Simulation summary

Task: estimate the HSE06+D3 result for orthorhombic K2AlAsS (space group Pbam).
Answer: net spin moment 0.00 μ_B/atom

Task: estimate the r2SCAN+rVV10 result for GaCr3VTe8 (space group R3m) (at 300 K).
Answer: frequency at 50% cumulative lattice thermal conductivity for 100 nm grains 37 cm^-1 and frequency at 90% cumulative lattice thermal conductivity for 100 nm grains 82 cm^-1

Task: estimate the SCAN+rVV10 result for W2VS4Se2 (space group P3m1) (spins ferromagnetic) (remark: doubtful: it includes the strain energy of another functional's geometry).
Answer: ΔHf -0.84 eV/atom

Q: What does DFT-r2SCAN give for La3Rh4In7 (space group C2/m)?
A: The mean atoms-in-molecules (AIM) charge on La is 1.48 e, the mean atoms-in-molecules (AIM) charge on Rh is -1.16 e and the mean atoms-in-molecules (AIM) charge on In is 0.03 e.